Computed values

Compound & Space group & Method & Remark & Result \\
\hline
film of FeCo(110) (Pm$\bar{3}$m) on NiO(100) (Fm$\bar{3}$m) & - & r2SCAN+rVV10 with HSE06 band edges & this method failed a lab check: a barrier's change between two metals on one substrate & n-type Schottky barrier 2.53 eV; p-type Schottky barrier 2.10 eV \\
hexagonal Nd$_3$UO$_6$Cl$_3$ & P6$_3$/m, hexagonal & r2SCAN & - & √⟨u²⟩ per Cartesian component for Nd at 0 K 0.034 angstrom; √⟨u²⟩ per Cartesian component for U at 0 K 0.027 angstrom; √⟨u²⟩ per Cartesian component for O at 0 K 0.057 angstrom; √⟨u²⟩ per Cartesian component for Cl at 0 K 0.056 angstrom \\
triclinic C$_{18}$H$_{16}$N$_{14}$O$_2$Zn & P$\bar{1}$, triclinic & HSE06 & - & ε$_{inf}$ 3.06; refraction index 1.75; Δn 0.494; sub-gap reflectivity R 0.074; high-frequency polarizability α$_∞$ 45.3 Å³ per formula unit \\
InN(0001)B (P6$_3$mc)/SrF$_2$(111) (Fm$\bar{3}$m) heterojunction, coincidence cell 2 & - & r2SCAN+rVV10 with HSE06 band edges & - & E$_v$(film) - E$_v$(substrate) 4.47 eV; E$_c$(film) - E$_c$(substrate) -3.91 eV \\